Computed values

When TaTi2O6 (space group P312) is calculated with PBEsol, the conventional cell volume is 95.91 Å³ and the number of formula units Z is 1.
When MgMoO4 (space group P21/c) is calculated with r2SCAN+D3(BJ)-ATM, the cell volume is 637.0 Å³, the number of formula units Z is 4 and the volume per atom is 26.54 Å³.
When W4Si8N16Se3 (space group P1) is calculated with r2SCAN+rVV10, the unit cell volume is 423.2 Å³ and the number of formula units Z is 1.
We ran r2SCAN on beta-Ta2N and found that its volume of the unit cell (Z = 3) is 119.5 Å³ and its volume per atom is 13.28 Å³.
We ran PET-OMat-S+D3(BJ) (machine-learned potential) on pyrite-type ZnO2 and found that its cell volume is 119.3 Å³, its number of atoms in the cell is 12 and its volume per atom is 9.938 Å³.
When Ta3As5 (space group P4/mmm) is calculated with PBEsol, the cell volume is 133.3 Å³, the number of atoms in the cell is 8 and the volume per atom is 16.66 Å³.
We ran r2SCAN+SOC on Be2PbS3 (space group P-3m1) and found that its unit cell volume (6 atoms) is 98.46 Å³ and its volume per atom is 16.41 Å³.
When Sr4Pd5As5 (space group Cmcm) is calculated with r2SCAN, the cell volume is 1239 Å³, the number of atoms in the cell is 56 and the volume per atom is 22.12 Å³.